First-principles data

## RbLiOs2O6 (space group P-31m)
r2SCAN with spin-orbit coupling, self-consistent results
MAE per unit volume K in r2SCAN with self-consistent spin-orbit coupling: 39.16 MJ/m³
magnetocrystalline anisotropy energy (MAE) per magnetic atom from self-consistent r²SCAN calculations: 19.07 meV